1. F2 O2 Tl1 V1 (P21/m, monoclinic): r²SCAN 2p orbital population per O atom (occupied states) 4.7, barycentre of the filled part of the O 2p band referenced to the valence band edge E_v -2.38 eV, 2p orbital population per F atom (occupied states) 5.5, barycentre of the filled part of the F 2p band referenced to the valence band edge E_v -3.29 eV
2. C14H20CuN10O8 (P-1, triclinic): r²SCAN+rVV10 3d orbital population per Cu atom (occupied states) 9.3, barycentre of the filled part of the Cu 3d band referenced to the valence band edge E_v -1.98 eV, 2p orbital population per C atom (occupied states) 2.8, barycentre of the filled part of the C 2p band referenced to the valence band edge E_v -4.97 eV, 2p orbital population per O atom (occupied states) 4.7, barycentre of the filled part of the O 2p band referenced to the valence band edge E_v -3.24 eV
3. Br5 Hg3 K3 O6 S2 (Pnma, orthorhombic): r²SCAN 4p orbital population per Br atom (occupied states) 5.6, barycentre of the filled part of the Br 4p band referenced to the valence band edge E_v -1.94 eV, 2p orbital population per O atom (occupied states) 4.9, barycentre of the filled part of the O 2p band referenced to the valence band edge E_v -3.37 eV
4. Ba5 Mn4 O21 Sm8 (I4/m, tetragonal): r²SCAN+U 5p orbital population per Ba atom (occupied states) 5.9, barycentre of the filled part of the Ba 5p band referenced to the valence band edge E_v -12.62 eV, 5d orbital population per Sm atom (occupied states) 1.3, barycentre of the filled part of the Sm 5d band referenced to the valence band edge E_v -3.83 eV, 3d orbital population per Mn atom (occupied states) 5.2, barycentre of the filled part of the Mn 3d band referenced to the valence band edge E_v -2.97 eV
5. Cs1 Hg1 S2 Tl1 (P2/c, monoclinic): r²SCAN+rVV10 5p orbital population per Cs atom (occupied states) 6.0, barycentre of the filled part of the Cs 5p band referenced to the valence band edge E_v -8.37 eV, 6s orbital population per Tl atom (occupied states) 1.8, barycentre of the filled part of the Tl 6s band referenced to the valence band edge E_v -4.61 eV, 6p orbital population per Tl atom (occupied states) 1.3, 5d orbital population per Hg atom (occupied states) 9.9
6. C6H8BrN (Pnma, orthorhombic): r²SCAN+rVV10 4p orbital population per Br atom (occupied states) 5.7, barycentre of the filled part of the Br 4p band referenced to the valence band edge E_v -0.16 eV
7. C4 Ca1 La2 Ru1 (C2/m, monoclinic): r²SCAN 5d orbital population per La atom (occupied states) 1.9, lanthanum 5d band centre (filled states only, Fermi level at zero) -2.79 eV, 4f orbital population per La atom (occupied states) 0.2, lanthanum 4f band centre (filled states only, Fermi level at zero) -2.21 eV, 4d orbital population per Ru atom (occupied states) 7.5, ruthenium 4d band centre (filled states only, Fermi level at zero) -1.92 eV
8. cubic CoSe2 (Pa-3, cubic): r²SCAN 3d orbital population per Co atom (occupied states) 7.8, cobalt 3d band centre (filled states only, Fermi level at zero) -2.02 eV, 4p orbital population per Se atom (occupied states) 4.3, selenium 4p band centre (filled states only, Fermi level at zero) -4.59 eV
9. Tl2MnF5·H2O (Cmcm, orthorhombic): r²SCAN+U+rVV10 2p orbital population per O atom (occupied states) 5.0, barycentre of the filled part of the O 2p band referenced to the valence band edge E_v -4.13 eV, 1s orbital population per H atom (occupied states) 0.3, barycentre of the filled part of the H 1s band referenced to the valence band edge E_v -7.22 eV, 2p orbital population per F atom (occupied states) 5.6, barycentre of the filled part of the F 2p band referenced to the valence band edge E_v -3.58 eV
10. Na2 O3 Ti1 (C2/c, monoclinic): r²SCAN 3d orbital population per Ti atom (occupied states) 2.0, barycentre of the filled part of the Ti 3d band referenced to the valence band edge E_v -2.32 eV, 2p orbital population per O atom (occupied states) 5.0, barycentre of the filled part of the O 2p band referenced to the valence band edge E_v -1.53 eV
11. Co1 Ni1 Sb6 (C2/m, monoclinic): r²SCAN 3d orbital population per Co atom (occupied states) 8.1, cobalt 3d band centre (filled states only, Fermi level at zero) -2.14 eV, 3d orbital population per Ni atom (occupied states) 8.9, nickel 3d band centre (filled states only, Fermi level at zero) -2.78 eV, 5s orbital population per Sb atom (occupied states) 1.7, antimony 5s band centre (filled states only, Fermi level at zero) -9.74 eV
12. PtCuIn4 (P4/mmm): r²SCAN 5d orbital population per Pt atom (occupied states) 9.0, platinum 5d band centre (filled states only, Fermi level at zero) -3.55 eV, 3d orbital population per Cu atom (occupied states) 9.7, copper 3d band centre (filled states only, Fermi level at zero) -3.44 eV, 5s orbital population per In atom (occupied states) 1.1, indium 5s band centre (filled states only, Fermi level at zero) -5.74 eV
13. Mn1 Ni8 Zr3 (R3m, rhombohedral): r²SCAN 4d orbital population per Zr atom (occupied states) 3.2, zirconium 4d band centre (filled states only, Fermi level at zero) -2.75 eV, 3d orbital population per Mn atom (occupied states) 5.5, manganese 3d band centre (filled states only, Fermi level at zero) -3.32 eV, 3d orbital population per Ni atom (occupied states) 8.8, nickel 3d band centre (filled states only, Fermi level at zero) -2.27 eV
14. Zr2Nb2Pt (I4/mmm): r²SCAN 4d orbital population per Zr atom (occupied states) 3.0, zirconium 4d band centre (filled states only, Fermi level at zero) -2.08 eV, 4d orbital population per Nb atom (occupied states) 4.3, niobium 4d band centre (filled states only, Fermi level at zero) -1.52 eV, 5d orbital population per Pt atom (occupied states) 8.9, platinum 5d band centre (filled states only, Fermi level at zero) -3.97 eV
15. FeGa2Se4 (P-42m): r²SCAN 3d orbital population per Fe atom (occupied states) 6.4, barycentre of the filled part of the Fe 3d band referenced to the valence band edge E_v -3.03 eV, 4s orbital population per Ga atom (occupied states) 1.1, barycentre of the filled part of the Ga 4s band referenced to the valence band edge E_v -7.72 eV, 4p orbital population per Ga atom (occupied states) 1.7, 4p orbital population per Se atom (occupied states) 4.6
16. Cu4 In1 Pd7 (P-1, triclinic): r²SCAN 4d orbital population per Pd atom (occupied states) 9.4, palladium 4d band centre (filled states only, Fermi level at zero) -2.65 eV, 3d orbital population per Cu atom (occupied states) 9.8, copper 3d band centre (filled states only, Fermi level at zero) -2.21 eV, 5s orbital population per In atom (occupied states) 1.1, indium 5s band centre (filled states only, Fermi level at zero) -6.64 eV
17. C5H4Br2CuN (P21/c, monoclinic): r²SCAN+rVV10 2p orbital population per N atom (occupied states) 3.2, barycentre of the filled part of the N 2p band referenced to the valence band edge E_v -5.85 eV, 1s orbital population per H atom (occupied states) 0.6, barycentre of the filled part of the H 1s band referenced to the valence band edge E_v -7.26 eV, 3d orbital population per Cu atom (occupied states) 9.8, barycentre of the filled part of the Cu 3d band referenced to the valence band edge E_v -1.09 eV
18. Au1 La2 Se1 (Cmcm, orthorhombic): r²SCAN+rVV10 4p orbital population per Se atom (occupied states) 4.4, selenium 4p band centre (filled states only, Fermi level at zero) -4.29 eV
19. Ge2 Ir1 Sc3 Zn3 (P-62m, hexagonal): r²SCAN 3d orbital population per Sc atom (occupied states) 1.9, scandium 3d band centre (filled states only, Fermi level at zero) -2.06 eV, 5d orbital population per Ir atom (occupied states) 8.4, iridium 5d band centre (filled states only, Fermi level at zero) -2.42 eV, 3d orbital population per Zn atom (occupied states) 9.9, zinc 3d band centre (filled states only, Fermi level at zero) -7.27 eV
20. I8 In3 K3 Pb1 (R-3m, rhombohedral): r²SCAN+rVV10 3p orbital population per K atom (occupied states) 6.0, barycentre of the filled part of the K 3p band referenced to the valence band edge E_v -13.40 eV, 6s orbital population per Pb atom (occupied states) 2.0, barycentre of the filled part of the Pb 6s band referenced to the valence band edge E_v -7.35 eV, 6p orbital population per Pb atom (occupied states) 1.6, 5s orbital population per In atom (occupied states) 2.0
21. La2 Pd3 Pt1 Si4 (P-4m2, tetragonal): r²SCAN 5d orbital population per Pt atom (occupied states) 8.9, platinum 5d band centre (filled states only, Fermi level at zero) -4.00 eV, 3p orbital population per Si atom (occupied states) 2.8, silicon 3p band centre (filled states only, Fermi level at zero) -3.46 eV
22. Eu1 P2 Rh2 (I4/mmm, tetragonal): r²SCAN 5d orbital population per Eu atom (occupied states) 2.0, 4f orbital population per Eu atom (occupied states) 6.7, europium 4f band centre (filled states only, Fermi level at zero) -0.52 eV, 4d orbital population per Rh atom (occupied states) 8.3, rhodium 4d band centre (filled states only, Fermi level at zero) -3.41 eV, 3p orbital population per P atom (occupied states) 3.4
23. Au1 Ge1 K1 S3 (P21/c, monoclinic): r²SCAN+rVV10 4p orbital population per Ge atom (occupied states) 2.2, 3p orbital population per S atom (occupied states) 4.7, barycentre of the filled part of the S 3p band referenced to the valence band edge E_v -2.38 eV
24. F6 Fr1 Nb1 (P42/mcm, tetragonal): r²SCAN 4d orbital population per Nb atom (occupied states) 2.2, barycentre of the filled part of the Nb 4d band referenced to the valence band edge E_v -2.64 eV, 2p orbital population per F atom (occupied states) 5.5, barycentre of the filled part of the F 2p band referenced to the valence band edge E_v -1.13 eV